Calculated properties

Th [Fm-3m], (111) surface by the study of adsorption in HSE06 (starting from r2SCAN's structures) → HSE06-calculated hydrogen adsorption energy ΔE_H -0.84 eV, HSE06-calculated sulfur adsorption energy ΔE_S -2.95 eV, E_ads(H) − E_ads(S) (HSE06) 2.11 eV